Simulation summary

Zn₂CdTe₃ [Cc], substitutional vanadium on the Zn site, Wyckoff position 4a (0.0, 0.25, 0.5)
functional: HSE
donor level (0/+) above Ev: 0.59 eV
donor ionization energy (0/+): 1.43 eV

film of CaMg₂N₂ (0001) on hexagonal BN (0001)
functional: r²SCAN+rVV10
interfacial work of separation: 0.33 J/m2
shortest interatomic distance across the interface: 2.99 Å
interfacial dipole energy: 0.71 eV

TlNaZn3O4 [Cm]
functional: LAK
calculated VBM–CBM gap: 2.47 eV

TiZrO₄ [I4₁md]
functional: r²SCAN shifted to the HSE06 gap
ordinary refractive index at 589 nm: 2.27
nc(589 nm): 2.42
measured: TiZrO4 (Pbcn): refractive index = 2.2 (film, at 500 nm)